Simulation summary

| Formula | Symmetry | Theory | Formation enthalpy [eV/atom] |
|---|---|---|---|
| Ir4YCaGe4 | P4/mmm, No. 123 | r2SCAN | -0.78 |